Computed values

Within DFT-PBEsol, hexagonal Y₄ZnN₃ [No. 194] is found to have a unit-cell volume (Z = 2) of 268.0 Å³.
trigonal CoAs₂O₆ [No. 162] was studied in DFT-r2SCAN, where its unit-cell volume equals 88.91 Å³ and its number of atoms in the cell equals 9.
Within DFT-PBEsol, Cu4SnO5 [I4/m] is found to have a unit-cell volume of 212.4 Å³, a number of formula units Z of 2 and a volume per atom of 10.62 Å³.
Within r2SCAN+rVV10, orthorhombic Tl₂BeCl₄ [No. 62] is found to have a unit-cell volume of 715.1 Å³ and a number of atoms in the cell of 28.
TaWSi4 [P4/nmm] was studied in DFT-r2SCAN, where its unit-cell volume equals 167.2 Å³, its number of atoms in the cell equals 12 and its volume per atom equals 13.93 Å³.
triclinic Y₄Al₄O₁₁ [No. 1] was studied in DFT-r2SCAN, where its unit-cell volume (19 atoms) equals 202.9 Å³ and its volume per atom equals 10.68 Å³.
tetragonal silicon ditelluride [No. 137] was studied in r2SCAN+rVV10, where its unit-cell volume equals 188.9 Å³ and its number of formula units Z equals 2.
tetragonal Au₂CuIn [No. 123] was studied in DFT-PBE, where its unit-cell volume (4 atoms) equals 70.15 Å³.